Computed values

compound	space group	theory	result
spinel Y$_2$CdSe$_4$	-	r2SCAN+rVV10	shortest Cd–Se bond length 2.65 Å; shortest Y–Se bond length 2.85 Å
ScRhSb	F-43m	DFT (r2SCAN)	shortest Rh–Sb bond length 2.72 Å; shortest Sc–Rh bond length 2.72 Å